crystal & space group & case & theory & theoretical E_g [eV] \\
\hline
GaMnInF6(11-20) & P312 & 10.9 Å thick film & DFT-r2SCAN & 3.24 \\
NaSrHfBiO6 & F-43m & - & DFT-HSE06 & 3.31 \\
ZnAu2GeSe4 & I-42m & - & DFT-HSE06 & 0.00 \\
RhPoBr & C2/m & 2D slab, 1 layer thick & HSE06+D3 & 2.17 \\
SnPtTe3S & P3m1 & +1% [11-20] uniaxial strain & HSE06+D3(BJ) & 0.00 \\
CdSrP4O12 & P21/c & - & DFT-HSE06 & 6.61 \\
Fe2SbI8 & Cm & - & r2SCAN+U+rVV10 & 1.04 \\
Ce2LiK3S6 & C2/m & - & r2SCAN+rVV10 & 1.54 \\
Cd2Cu2Cs2Se3S & Cm & +0.75% [100] uniaxial strain & M06-SX & 3.05 \\
GaAl2InSb3As & Pm & +2% (001) biaxial strain, out-of-plane dimension fixed & DFT-PBEsol & 0.00 \\
Na4SiSe4 & Pnma & - & DFT-HSE06 & 3.24 \\
Ag3PTe4(100) & Pmn21 & 4.3 Å thick film & SOGGA & 0.47 \\